DFT results

r2SCAN with independent particles and HSE06's gap predicts that tetragonal zircon VBiO4 has a Abbe number of 17.6.

an independent-particle absorption spectrum (r2SCAN+rVV10, shifted to HSE06's gap) predicts that Ti2O3(C2O4) [C2/m] (gap: HSE06, wavelength: 589, thickness: 500) has a Abbe number of 21.3.

an independent-particle absorption spectrum (r2SCAN, shifted to HSE06's gap) gives ThLa2BaO6 [P-3m1, #164] (gap: HSE06, wavelength: 589, thickness: 500) a Abbe number of 37.0.

an independent-particle absorption spectrum (r2SCAN, shifted to G0W0's gap) predicts that TiLa2O3S2 [Cm, #8] (remark: on G0W0's gap) has a Abbe number of 18.1, an absorption coefficient at 315 nm of 12.11 per μm, a birefringence at 315 nm of 1.084 and a refractive index at 315 nm of 3.11.